Calculated properties

- AlSb (aluminium antimonide): DFT (r2SCAN) unit cell volume (8 atoms) 236.5 Å³
- CaAuAs [Amm2]: TM unit-cell volume 133.1 Å³, number of atoms in the cell 6, volume per atom 22.18 Å³
- Ti₅Ru₃ [P4/mmm]: DFT-PBEsol unit cell volume 116.7 Å³, number of atoms in the cell 8, volume per atom 14.59 Å³
- Sr₂MnMgO₂Se₂ [Cm]: hybrid DFT (HSE06) unit cell volume (16 atoms) 346.9 Å³, volume per atom 21.68 Å³
- Pb₂AuUS₅ [Cmc2₁]: r2SCAN+rVV10 cell volume (Z = 4) 869.8 Å³
- TiVPtZn [F4̄3m]: DFT (r2SCAN) conventional cell volume 234.6 Å³, number of atoms in the cell 16
- ScW₅ [P2/m]: GAM unit cell volume (Z = 1) 98.62 Å³, volume per atom 16.44 Å³
- ordered CdSe₀.₅S₀.₅ [P4̄m2]: WC volume of the unit cell 104.4 Å³, number of atoms in the cell 4
- Magnéli phase tetravanadium heptoxide: DFT (r2SCAN) cell volume V (22 atoms) 220.2 Å³
- Fe₈Co₄SiGe₃ [P4̄3m]: MACE-MPA-0 (machine-learned potential) unit cell volume 186.5 Å³, number of formula units Z 1
- Cd₃Be₃S₅Te [P3m1]: PET-OMat-S (machine-learned potential) volume of the unit cell 255.2 Å³, number of atoms in the cell 12
- Sr₂UMnO₆ [Fm3̄m]: DFT-PBEsol cell volume (40 atoms) 547.6 Å³, volume per atom 13.69 Å³
- Li₈Hg [P3̄1m]: DFT (r2SCAN) cell volume V (Z = 1) 169.1 Å³, volume per atom 18.79 Å³
- BiScO₄ [P4̄2₁m]: r2SCAN+rVV10 conventional cell volume (12 atoms) 154.0 Å³
- Sn [P2/m]: DFT (r2SCAN) cell volume V 295.0 Å³, number of atoms in the cell 8
- Zr3SiO8 [Amm2]: DFT-PBEsol unit cell volume (24 atoms) 256.7 Å³